DFT results

compound  space group  method  remark  result
Cu2BeGeTe4  I-4  HSE06 + SOC  -  undoped electrical conductivity over relaxation time at 300 K 6.6e-05 ×10¹⁸ per Ω m s; undoped electrical conductivity over relaxation time at 600 K 0.028 ×10¹⁸ per Ω m s; undoped electrical conductivity over relaxation time at 900 K 0.28 ×10¹⁸ per Ω m s
InGaN2  I-42d  r2SCAN + SOC  The undoped crystal's own electrons and holes change the coefficient by 10 μV/K or more up to 10¹⁹ per cm³ at 900 K, and the second set's often at heavier doping and lower temperature too. Those values hang on the gap, and on giving electrons and holes the same relaxation time. r2SCAN usually makes a gap too narrow. HSE06 gives these bands a gap of 1.50 eV  intrinsic σ/τ along the a axis at 600 K 0.0033 ×10¹⁸ per Ω m s; intrinsic σ/τ along the a axis at 900 K 0.075 ×10¹⁸ per Ω m s; ratio of c-axis electrical conductivity to relaxation time at 600 K without doping 0.0034 ×10¹⁸ per Ω m s; ratio of c-axis electrical conductivity to relaxation time at 900 K without doping 0.077 ×10¹⁸ per Ω m s
Hg2SnSiP4  #82  HSE06 + SOC  -  undoped electrical conductivity over relaxation time at 900 K 0.0042 ×10¹⁸ per Ω m s
Zn2SnSiAs4  #121  HSE06 + SOC  -  intrinsic σ/τ along the a axis at 600 K 0.0053 ×10¹⁸ per Ω m s; intrinsic σ/τ along the a axis at 900 K 0.11 ×10¹⁸ per Ω m s; ratio of c-axis electrical conductivity to relaxation time at 600 K without doping 0.0034 ×10¹⁸ per Ω m s; ratio of c-axis electrical conductivity to relaxation time at 900 K without doping 0.066 ×10¹⁸ per Ω m s
CaMg2Bi2  #164  HSE06 + SOC  -  intrinsic σ/τ along the a axis at 300 K 4.5e-05 ×10¹⁸ per Ω m s; intrinsic σ/τ along the a axis at 600 K 0.030 ×10¹⁸ per Ω m s; intrinsic σ/τ along the a axis at 900 K 0.35 ×10¹⁸ per Ω m s; ratio of c-axis electrical conductivity to relaxation time at 300 K without doping 6.4e-05 ×10¹⁸ per Ω m s; ratio of c-axis electrical conductivity to relaxation time at 600 K without doping 0.028 ×10¹⁸ per Ω m s; ratio of c-axis electrical conductivity to relaxation time at 900 K without doping 0.27 ×10¹⁸ per Ω m s
Ba2GeP2  #14  HSE06 + SOC  -  intrinsic electrical conductivity in the most conductive direction divided by the relaxation time at 600 K 0.0013 ×10¹⁸ per Ω m s; intrinsic electrical conductivity in the most conductive direction divided by the relaxation time at 900 K 0.050 ×10¹⁸ per Ω m s; second-largest principal value of intrinsic σ/τ at 600 K 0.00070 ×10¹⁸ per Ω m s; second-largest principal value of intrinsic σ/τ at 900 K 0.028 ×10¹⁸ per Ω m s; undoped σ/τ along the least conducting axis at 600 K 0.00053 ×10¹⁸ per Ω m s; undoped σ/τ along the least conducting axis at 900 K 0.017 ×10¹⁸ per Ω m s
CuScHfS4  Imma  r2SCAN + SOC  The undoped crystal's own electrons and holes change the coefficient by 10 μV/K or more up to 10¹⁸ per cm³ at 300 K, up to 10¹⁹ at 600 K and up to 10²⁰ at 900 K, and the second set's often at heavier doping and lower temperature too. Those values, of which some even have their sign reversed, hang on the gap, and on giving electrons and holes the same relaxation time. r2SCAN usually makes a gap too narrow. HSE06 gives these bands a gap of 0.89 eV  intrinsic σ/τ along the a axis at 300 K 0.034 ×10¹⁸ per Ω m s; intrinsic σ/τ along the a axis at 600 K 0.55 ×10¹⁸ per Ω m s; intrinsic σ/τ along the a axis at 900 K 1.8 ×10¹⁸ per Ω m s; undoped electrical conductivity over relaxation time along the b axis at 300 K 0.035 ×10¹⁸ per Ω m s; undoped electrical conductivity over relaxation time along the b axis at 600 K 0.61 ×10¹⁸ per Ω m s; undoped electrical conductivity over relaxation time along the b axis at 900 K 2.0 ×10¹⁸ per Ω m s
Cd4Te3Se  #25  HSE06 + SOC  -  intrinsic σ/τ along the a axis at 600 K 4.1e-05 ×10¹⁸ per Ω m s; intrinsic σ/τ along the a axis at 900 K 0.0033 ×10¹⁸ per Ω m s; undoped electrical conductivity over relaxation time along the b axis at 600 K 3.5e-05 ×10¹⁸ per Ω m s; undoped electrical conductivity over relaxation time along the b axis at 900 K 0.0029 ×10¹⁸ per Ω m s; ratio of c-axis electrical conductivity to relaxation time at 600 K without doping 3.8e-05 ×10¹⁸ per Ω m s; ratio of c-axis electrical conductivity to relaxation time at 900 K without doping 0.0031 ×10¹⁸ per Ω m s
Ge3Te2Se  #12  r2SCAN + SOC  The undoped crystal's own electrons and holes change the coefficient by 10 μV/K or more up to 10¹⁸ per cm³ at 300 K, up to 10¹⁹ at 600 K and up to 10²⁰ at 900 K, and the second set's often at heavier doping and lower temperature too. Those values hang on the gap, and on giving electrons and holes the same relaxation time. r2SCAN usually makes a gap too narrow. HSE06 gives these bands a gap of 0.31 eV  intrinsic electrical conductivity in the most conductive direction divided by the relaxation time at 300 K 0.47 ×10¹⁸ per Ω m s; intrinsic electrical conductivity in the most conductive direction divided by the relaxation time at 600 K 3.1 ×10¹⁸ per Ω m s; intrinsic electrical conductivity in the most conductive direction divided by the relaxation time at 900 K 9.5 ×10¹⁸ per Ω m s; second-largest principal value of intrinsic σ/τ at 300 K 0.43 ×10¹⁸ per Ω m s; second-largest principal value of intrinsic σ/τ at 600 K 3.1 ×10¹⁸ per Ω m s; second-largest principal value of intrinsic σ/τ at 900 K 9.1 ×10¹⁸ per Ω m s
BaNiC2  #38  HSE06 + SOC  -  intrinsic σ/τ along the a axis at 600 K 0.0033 ×10¹⁸ per Ω m s; intrinsic σ/τ along the a axis at 900 K 0.078 ×10¹⁸ per Ω m s; undoped electrical conductivity over relaxation time along the b axis at 600 K 0.0059 ×10¹⁸ per Ω m s; undoped electrical conductivity over relaxation time along the b axis at 900 K 0.14 ×10¹⁸ per Ω m s; ratio of c-axis electrical conductivity to relaxation time at 600 K without doping 0.0060 ×10¹⁸ per Ω m s; ratio of c-axis electrical conductivity to relaxation time at 900 K without doping 0.14 ×10¹⁸ per Ω m s
BaCuN  C2/c  HSE06 + SOC  -  intrinsic electrical conductivity in the most conductive direction divided by the relaxation time at 300 K 3.8e-05 ×10¹⁸ per Ω m s; intrinsic electrical conductivity in the most conductive direction divided by the relaxation time at 600 K 0.023 ×10¹⁸ per Ω m s; intrinsic electrical conductivity in the most conductive direction divided by the relaxation time at 900 K 0.25 ×10¹⁸ per Ω m s; second-largest principal value of intrinsic σ/τ at 300 K 3.2e-05 ×10¹⁸ per Ω m s; second-largest principal value of intrinsic σ/τ at 600 K 0.020 ×10¹⁸ per Ω m s; second-largest principal value of intrinsic σ/τ at 900 K 0.22 ×10¹⁸ per Ω m s
lead(II) sulfide (PbS)  #62  HSE06 + SOC  -  intrinsic σ/τ along the a axis at 900 K 0.0025 ×10¹⁸ per Ω m s; undoped electrical conductivity over relaxation time along the b axis at 600 K 2.4e-05 ×10¹⁸ per Ω m s; undoped electrical conductivity over relaxation time along the b axis at 900 K 0.0035 ×10¹⁸ per Ω m s; ratio of c-axis electrical conductivity to relaxation time at 600 K without doping 2.1e-05 ×10¹⁸ per Ω m s; ratio of c-axis electrical conductivity to relaxation time at 900 K without doping 0.0030 ×10¹⁸ per Ω m s